Ag3Rh4O8 [R-3m] was studied in DFT (r2SCAN), where its net magnetic moment μ equals 0.0 μ_B/atom.